Sn2SiGe (space group P2/c), 2/2 superlattice; PET-OMAD-S (machine-learned potential); shear modulus (Hill average) 18.94 GPa; Young's modulus (Hill average) 50.49 GPa; Poisson's ratio (Hill average) 0.333; Vickers hardness (empirical estimate) 2.861 GPa; longitudinal speed of sound in a polycrystal 3.856 km/s; transverse speed of sound in a polycrystal 1.931 km/s